Computed values

r²SCAN+rVV10 predicts that a P2_13 RhSi (100)/Ia-3 In2O3 (100) stack has a shortest nearest-neighbour distance across the interface of 1.62 Å. r2SCAN meta-GGA predicts that In2Zn2ScLa (P3m1) has an imaginary part of the dielectric constant due to interband transitions at 3 eV of 14 and an imaginary part of the dielectric constant due to interband transitions at 5 eV of 11.